First-principles data

Crystal & Space group & Functional & Remark & Result \\
\hline
BeCdSeTe & Pmm2 & PET-OMAD-S (machine-learned potential) & - & shear modulus (VRH average) 24.03 GPa; VRH Young's modulus 62.94 GPa; Poisson's ratio from the Hill-averaged bulk and shear moduli 0.310; polycrystalline longitudinal elastic wave velocity vl 3.981 km/s; isotropic aggregate VS 2.091 km/s; Debye temperature from elastic wave velocities 238.8 K \\
M′-neodymium tantalate & - & DFT (r2SCAN) & 4f moments left out & magnetization M 0.00 μ_B/atom \\